With r2SCAN meta-GGA, we obtain for marcasite FeS2 a magnetic moment of 0.00 μB/formula unit. Calculations on Ni2MnHg (space group Fm-3m) with r2SCAN meta-GGA (remark: another spin order may be lower) yield a magnetic moment of 5.10 μB/formula unit. With GGA-PBEsol, we obtain for Mg2Mn4SSe4Te (space group Cm, No. 8) (remark: another spin order may be lower) a total magnetic moment per formula unit of 20.00 μB. With PBE+U, we obtain for Cs2F6NiRb (space group C2/m, No. 12) (remark: another spin order may be lower) a total magnetic moment of 3.0 μB per formula unit. With HISS, we obtain for AlCrN2Ti4 (space group P-6m2, No. 187) (remark: another spin order may be lower) a total spin moment of 3.57 μB/formula unit. With MN15-L, we obtain for F6FrOs (space group R-3m, No. 166) (remark: other calculations of this phase find no net moment) a net moment of 3.00 μB/formula unit. With GGA-PBEsol, we obtain for Ca2MgSi3 (space group Pnnm, No. 58) a magnetic moment of 0.00 μB per formula unit. Calculations on Br6Mn2Na (space group C2/m, No. 12) with GGA-PBE yield a total spin moment of 0.00 μB/formula unit. With HSE06 hybrid DFT, we obtain for Rb4Sb14Zn9 (space group C2/c, No. 15) a magnetic moment per formula unit of 0.00 μB. With r2SCAN meta-GGA, we obtain for GaIrLu (space group Pnma, No. 62) a total magnetic moment of 0.00 μB per formula unit. Calculations on B2NiTa (space group C2/m, No. 12) with GGA-PBEsol yield a magnetic moment per formula unit of 0.00 μB. With r2SCAN meta-GGA, we obtain for BaCuF7Mn (space group C2/c, No. 15) a magnetic moment of 0.00 μB/formula unit. With r2SCAN meta-GGA, we obtain for Cu3HgNa7P4 (space group P1, No. 1) a net magnetic moment of 0.00 μB per formula unit. With r2SCAN meta-GGA, we obtain for AlMnTa (space group Cmcm, No. 63) a net magnetic moment of 0.00 μB/formula unit. With HSE06 hybrid DFT, we obtain for ZnBe3Se4 (space group P-4m2) a magnetic moment per formula unit of 0.00 μB. With optPBE-vdW, we obtain for O4TaTi (space group P2/c, No. 13) a total spin moment of 1.00 μB/formula unit. Calculations on MnScSb2 (space group P-3m1) with AM05 yield a total magnetic moment of 3.59 μB per formula unit. Calculations on Hg3In2Se6 (space group C2, No. 5) with optB86b-vdW yield a total magnetic moment per formula unit of 0.00 μB. Calculations on HfO40Pd8Se15 (space group P1, No. 1) with r2SCAN+rVV10 yield a total magnetic moment per formula unit of 0.00 μB. With r2SCAN meta-GGA, we obtain for CsF5Ti (space group Immm, No. 71) a magnetic moment per formula unit of 0.00 μB. With r2SCAN meta-GGA, we obtain for Cr4Fe2S7Te (space group R3m, No. 160) a magnetic moment of 4.00 μB/formula unit. With HSE06 hybrid DFT, we obtain for Al4Co2Cu (space group C2/m, No. 12) (remark: another spin order may be lower) a total magnetization per formula unit of 2.80 μ_B. With HSE06 hybrid DFT, we obtain for IrRh5Ni3 (space group P31m) (remark: another spin order may be lower) a magnetic moment per formula unit of 2.93 μB. Calculations on Ag12Zn12In11NbSe36 (space group Cm) with r2SCAN+rVV10 (remark: the magnetic order is undecided) yield a total spin moment of 1.99 μB/formula unit. With HSE06 hybrid DFT, we obtain for AuCuEr2 (space group Fm-3m, No. 225) (remark: another spin order may be lower) a net moment of 6.07 μB/formula unit. With MS-B86bl, we obtain for Au2Fe4Pd (space group Cmmm, No. 65) (remark: another spin order may be lower) a total magnetization per formula unit of 11.71 μ_B. With r2SCAN+U+rVV10, we obtain for Cl5Mn2 (space group C2/c, No. 15) (remark: the magnetic order is undecided) a total magnetization per formula unit of 9.00 μ_B. Calculations on Cu2FeMnTe4 (space group P-42m, No. 111) with HSE06 hybrid DFT (remark: not the ground state) yield a total magnetization per formula unit of 7.00 μ_B. With r2SCAN meta-GGA, we obtain for AgCuO4Y2 (space group R-3m, No. 166) a net moment per formula unit of 0.00 μB. With GGA-PBE, we obtain for BP2Ru3Sc3 (space group P-62m, No. 189) a total spin moment of 0.00 μB per formula unit. With HSE06 hybrid DFT, we obtain for Br12NiTa2 (space group P-1, No. 2) (remark: another spin order may be lower) a magnetic moment of 2.00 μB/formula unit. With r2SCAN meta-GGA, we obtain for AsHfLiSi (space group P4/nmm, No. 129) a total magnetic moment of 0.00 μB/formula unit.